When Sc₂ZrCo (P4/mmm) is calculated with r2SCAN, the resistivity times mean free path along worst axis is 40.1 ×10⁻¹⁶ Ω m². We ran r2SCAN on BaHg₂Tl₂ (P4₂/mnm) and found that its resistivity times mean free path along worst axis is 41.1 ×10⁻¹⁶ Ω m². When CsBaHg₄ (P6/mmm) is calculated with r2SCAN, the resistivity times mean free path along worst axis is 73.1 ×10⁻¹⁶ Ω m². We ran r2SCAN on CaCrFeC2 (I-4m2) and found that its resistivity times mean free path along worst axis is 66.1 ×10⁻¹⁶ Ω m². We ran r2SCAN on TiSbS2 (R-3m) and found that its resistivity times mean free path along worst axis is 17.5 ×10⁻¹⁶ Ω m². We ran r2SCAN on TmV6Sn6 (P6/mmm) and found that its resistivity times mean free path along worst axis is 51.1 ×10⁻¹⁶ Ω m². We ran r2SCAN on La₅Ir₂In₂ (Cmce) and found that its resistivity times mean free path along worst axis is 40.1 ×10⁻¹⁶ Ω m². When LaMg₂AuSn (I4mm) is calculated with r2SCAN, the resistivity times mean free path along worst axis is 31.9 ×10⁻¹⁶ Ω m².